Simulation summary

According to r²SCAN, AlBMo MAB phase has an electron-phonon coupling strength λ of 0.220 and a 300 K electron mean free path of 12.34 nm.
At the r²SCAN level, F4PdTl2 in C2/m shows a thallium 6s occupation number per atom of 1.8, a thallium 6s band centre (filled states only, valence band top at zero) of -3.00 eV, a thallium 6p occupation number per atom of 0.5, a thallium 6p band centre (filled states only, valence band top at zero) of -3.90 eV, a palladium 4d occupation number per atom of 8.4 and a palladium 4d band centre (filled states only, valence band top at zero) of -1.50 eV.